First-principles data

| Formula | Space group | Case | Functional | Remark | Result | measured |
|---|---|---|---|---|---|---|
| MgAgCsS2 | Cmme | - | r2SCAN+rVV10 shifted to the HSE06 gap | - | onset of direct absorption at 1 per μm 3.50 eV; calculated onset above band gap 0.24 eV; onset of direct absorption at 10 per μm 4.32 eV; direct absorption at 589 nm 0.00 per μm; efficiency of an ideal solar cell 0.5 μm thick by direct absorption 1.5 % | - |
| FeP4O12 | C2/c | - | r2SCAN+U | - | energy above hull 104 meV/atom; density 2.75 g/cm³ | - |
| AcCeK2O4 | P2/m | - | r2SCAN+U shifted to the HSE06 gap | - | refractive index at long wavelengths 1.82; electronic permittivity 3.32; refractive index at 589 nm 1.86; birefringence at long wavelengths 0.083; birefringence at 589 nm 0.092; Abbe number 30 | - |
| GaCo4Ti3 | R-3m | - | r2SCAN with spin–orbit coupling | - | spin magnetisation 0.34 T | - |
| ZnTlLiS2 | I-4m2 | - | DFT-r2SCAN | - | volume 21 Å³ per atom | - |
| PbSi4Ge4C | P1 | - | PET-OMat-S (machine-learned potential) | - | volume 21 Å³ per atom | - |
| a-Zr0.8Mg0.12Sr0.08O1.377N0.282 | - | - | r2SCAN+rVV10 | a learned potential made the glass; this method failed its lab check; its conductivities tend to be low | Allen-Feldman thermal conductivity (100 K) 0.465 W/(m K); Allen-Feldman thermal conductivity (150 K) 0.655 W/(m K); Allen-Feldman thermal conductivity (200 K) 0.789 W/(m K); Allen-Feldman thermal conductivity (250 K) 0.882 W/(m K); Allen-Feldman thermal conductivity (400 K) 1.03 W/(m K); Allen-Feldman thermal conductivity (500 K) 1.07 W/(m K) | - |
| TeSe2 | R-3m | - | r2SCAN and r2SCAN+rVV10 | - | highest polar longitudinal frequency 226 cm-1 | - |
| C8H4CuN4NiS4 | P42/mmc | for T = 300 K | r2SCAN+rVV10 | - | lattice thermal conductivity within one 100 nm grain (a) 1.3 W/(m K); lattice thermal conductivity within one 100 nm grain (b) 1.3 W/(m K) | - |
| GaMg4Ca | Pmma | - | DFT-r2SCAN | - | field gradient Vzz (Ca) 1.61 ×10²¹ V/m²; field gradient's asymmetry (Ca) 0.63; quadrupole coupling size (Ca) 1.59 MHz; highest NQR line (Ca) 0.326 MHz; field gradient Vzz (Ga) -4.44 ×10²¹ V/m²; field gradient's asymmetry (Ga) 0.08 | - |
| Cu2NiWS5 | P21/m | - | HSE06+D3 | - | density 6.26 g/cm³ | - |
| CaGaAlSe3Te | P1 | - | DFT-r2SCAN | - | volume 29 Å³ per atom | - |
| cadmium titanium oxide (CdTiO3) | I4/mcm | - | DFT-r2SCAN | - | formation energy -2.5 eV per atom | CdTiO3 (phase not stated): formation enthalpy = -1231.8 kJ/mol, or -2.5535 eV/atom (298 K) |
| Ga2Ca3P4 | C2/c | - | DFT-r2SCAN | - | field gradient Vzz (Ga) 2.01 ×10²¹ V/m²; field gradient's asymmetry (Ga) 0.74; quadrupole coupling size (Ga) 8.31 MHz; highest NQR line (Ga) 4.52 MHz | - |
| CuPd(110) on Pb-ended PbTiO3(100) (tetragonal perovskite structure) | - | - | r2SCAN+rVV10 | - | spacing 2.32 Å | - |
| Al8Fe4Gd | I4/mmm | - | DFT-r2SCAN | - | density 5.19 g/cm³; energy above competing phases -28 meV/atom; cohesive energy 4.33 eV/atom; states at Fermi level 0.46 per eV per atom | - |